DFT results

We ran PW91 on L12 Pt$_{3}$Fe [Pm$\bar{3}$m, cubic] and found that its unit cell volume is 60.12 Å³ and its number of formula units Z is 1. When Ga2BN2P [Imm2] is calculated with SevenNet-0 (machine-learned potential), the unit cell volume (12 atoms) is 141.6 Å³. We ran PBEsol on Sr3Cu8Sn4 [P63mc] and found that its unit cell volume (30 atoms) is 571.2 Å³. When Pt3GeSi2 [C222] is calculated with AM05 (remark: doubtful), the unit cell volume (12 atoms) is 189.8 Å³ and the volume per atom is 15.82 Å³. We ran r2SCAN on Ga7P3As4 [R3m] and found that its unit cell volume (hexagonal axes) is 909.3 Å³ and its number of atoms in the cell is 42. When Tl$_{2}$PbFeBr$_{6}$ [P$\bar{1}$, triclinic] is calculated with r2SCAN+U+rVV10, the unit cell volume (Z = 1) is 321.5 Å³ and the volume per atom is 32.15 Å³. We ran PBE on V$_{3}$OsBe$_{3}$ [P6mm, hexagonal] and found that its unit cell volume is 79.17 Å³ and its number of atoms in the cell is 7. When RbCdCl$_{2}$Br [P4/mmm, tetragonal] is calculated with PBEsol, the unit cell volume (5 atoms) is 145.5 Å³. We ran r2SCAN on half-Heusler ScPtSb [F-43m] and found that its unit cell volume (12 atoms) is 256.8 Å³. When hafnium(IV) nitride [Pnma, orthorhombic] is calculated with r2SCAN, the unit cell volume is 332.1 Å³ and the number of formula units Z is 4. When Gd$_{3}$CuO$_{6}$ [P$\bar{1}$, triclinic] is calculated with r2SCAN, the unit cell volume is 133.6 Å³ and the number of formula units Z is 1. When Ni$_{5}$Cu$_{3}$ [R$\bar{3}$m, rhombohedral] is calculated with r2SCAN, the unit cell volume (hexagonal axes, Z = 3) is 258.5 Å³.